Computed values

CaSnO3 (Pnma) / r2SCAN with independent particles and HSE06's gap, at 589 nm / optical birefringence at λ = 589 nm (provided ħω is below the direct bandgap) 0.011 / refractive index n at 589 nm (below the direct band gap) 1.95